[r²SCAN] CuZn2GaSe4(102) (I-4, No. 82): surface formation energy = 0.4 J/m^2
[r²SCAN] V3GaN (Cmcm, No. 63): first moment of the normalized vanadium partial phonon density of states = 243 cm^-1, first moment of the normalized gallium partial phonon density of states = 198 cm^-1, first moment of the normalized nitrogen partial phonon density of states = 562 cm^-1
[HSE06] K5ClI4 (Immm): formation enthalpy = -1.8 eV/atom
[r²SCAN] BaAg4As3 (P4/mmm, No. 123): reflectivity for light of wavelength 450 nm = 38 %, reflectivity for light of wavelength 550 nm = 33 %, reflectivity for light of wavelength 633 nm = 32 %, reflectivity for light of wavelength 650 nm = 31 %
[r²SCAN+rVV10] C10H18BrNO4S (P21): shear modulus of elasticity = 7.9 GPa, Young's modulus (Y) = 20.6 GPa, Poisson's ratio = 0.31, mass density = 1.75 g/cm^3, bulk modulus B = 17.0 GPa, AU = 0.85
[spin-polarised G0W0@HSE06 (with r²SCAN+U's spin-orbit coupling added)] GaV2O6 (Cm, No. 8): conduction band edge spin splitting (HSE06+G0W0 with SOC) = 0.03 eV, HSE06+G0W0 band gap with spin-orbit coupling = 2.19 eV, energy of the lowest unoccupied d state above the CBM (G0W0 on HSE06, with SOC) = 0.00 eV
[r²SCAN] RbOsTeO6 (P312, No. 149): mean Bader basin volume V_Bader of Rb = 27.1 Å^3, mean Bader basin volume V_Bader of Os = 11.1 Å^3, mean Bader basin volume V_Bader of Te = 9.1 Å^3, mean Bader basin volume V_Bader of O = 15.6 Å^3
[r²SCAN] AgBi(SO4)2 (R-3): electron DOS mass mde = 0.68 m0, effective density of states in the conduction band at room temperature = 1.4e+19 cm^-3, energy offset of the second conduction band from the first = 0.87 eV, effective mass (holes) = 3.5 m0, hole DOS effective mass = 6.9 m0, NV (300 K) = 4.6e+20 cm^-3
[r²SCAN] AgAu2Zn8 (Immm, No. 71): Ag 4d partial density of states at the Fermi level per eV per Ag atom = 0.032, Au 5d partial density of states at the Fermi level per eV per Au atom = 0.038, Zn 3d partial density of states at the Fermi level per eV per Zn atom = 0.004
[PET-OMAD-S+D3(BJ) (machine-learned potential)] MgZn3Se3Te (P3m1, No. 156) (remark: without LO-TO splitting): highest Γ-point phonon frequency = 314 cm^-1
[r²SCAN] Ho3Cu4Sn4 (C2/m, No. 12): mass density = 9.13 g/cm^3
[r²SCAN+rVV10] TaS2 (P6_3/mmc, No. 194): reflectivity for light of wavelength 450 nm = 27 %, reflectivity for light of wavelength 550 nm = 26 %, reflectivity for light of wavelength 633 nm = 25 %, reflectivity for light of wavelength 650 nm = 24 %
[r²SCAN] PaMn2Si2C (P4/mmm, No. 123): lightness in the CIE L*a*b* color space = 73, CIELAB red-green coordinate a* = 3, b* = 2, C*ab = 3
[MACE-MPA-0 (machine-learned potential)] SrNiAuCd (R3m, No. 160), on the lattice of SrNiAuZn: lowest zone-center optical phonon frequency (negative if imaginary) = 70.94 cm^-1
[r²SCAN+rVV10] C24H22O12P4Rb2 (P-1, No. 2): dNN(H–O) = 1.02 angstrom, dNN(H–C) = 1.08 angstrom, shortest C–C bond length = 1.39 angstrom, dNN(P–O) = 1.50 angstrom, dNN(Rb–O) = 2.84 angstrom
[r²SCAN] In2HfS3 (P2_1/m, No. 11), neutral vacant sulfur site (Va_S), S-rich: E_f = 2.8 eV